YbB2O4 in Pbcn / DFT (r2SCAN) / F_vib(50 K) 104 meV atom⁻¹ / F_vib(100 K) 102 meV atom⁻¹ / F_vib(200 K) 93 meV atom⁻¹ / F_vib(298 K) 77 meV atom⁻¹ / F_vib(600 K) 0.0 meV atom⁻¹ / F_vib(1000 K) -151 meV atom⁻¹
potassium trithioantimonate(III) in P213 / r2SCAN+rVV10 / F_vib(50 K) 27 meV atom⁻¹ / F_vib(100 K) 21 meV atom⁻¹ / F_vib(200 K) -2 meV atom⁻¹ / F_vib(298 K) -37 meV atom⁻¹ / F_vib(600 K) -186 meV atom⁻¹ / F_vib(1000 K) -443 meV atom⁻¹